thallium iron tin chloride TlFe2SnCl8 (P1, #1) by HSE => calculated E_g^dir 2.67 eV, calculated E_g (with SOC) 1.94 eV